Formula & Symmetry & Functional & Result \\
\hline
C4H14I6N2Pb & P21/c & r2SCAN+rVV10 & hole DOS mass mdh 0.78 m_0; effective density of states in the valence band at 300 K 1.7e+19 cm^-3; valence-band separation Ev1 − Ev2 0.26 eV \\
AuAsTe & Pca21 & r2SCAN+rVV10 & hole DOS mass mdh 0.84 m_0; effective density of states in the valence band at 300 K 1.9e+19 cm^-3; valence-band separation Ev1 − Ev2 0.25 eV \\
CuTiPSe5 & P-1 & r2SCAN+rVV10 & hole DOS mass mdh 4.6 m_0; effective density of states in the valence band at 300 K 2.5e+20 cm^-3; valence-band separation Ev1 − Ev2 0.00 eV \\
PSeS3 & P2_1/c & r2SCAN+rVV10 & hole DOS mass mdh 1.9 m_0; effective density of states in the valence band at 300 K 6.4e+19 cm^-3; valence-band separation Ev1 − Ev2 0.13 eV \\
SiS2 & P21/c & r2SCAN+rVV10 & hole DOS mass mdh 5.4 m_0; effective density of states in the valence band at 300 K 3.1e+20 cm^-3; valence-band separation Ev1 − Ev2 0.00 eV \\
CuPO3F·2H2O & P2_1/c & r2SCAN+rVV10 & hole DOS mass mdh 8.6 m_0; effective density of states in the valence band at 300 K 6.4e+20 cm^-3; separation of the two highest valence bands in the VBM spin channel 0.00 eV \\
Li2H4TeO6 & C2/c & r2SCAN+rVV10 & hole DOS mass mdh 9.7 m_0; effective density of states in the valence band at 300 K 7.6e+20 cm^-3; valence-band separation Ev1 − Ev2 0.00 eV \\
C10H12AgF3N2O2 & P-1 & r2SCAN+rVV10 & hole DOS mass mdh 5.3 m_0; effective density of states in the valence band at 300 K 3.1e+20 cm^-3; valence-band separation Ev1 − Ev2 0.22 eV \\